First-principles data

tetragonal PtS(101) grown on rhombohedral GeTe(11-20)
functional: r²SCAN+rVV10
ideal work of separation: 0.90 J/m2
minimum distance across the interface d<sub>min</sub>: 2.48 Å
interface dipole barrier: 0.41 eV

P63/mmc Ru(10-10) on P63mc BeO(10-10)
functional: r²SCAN+rVV10
remark: this method failed a lab check: work of separation
ideal work of separation: 2.02 J/m2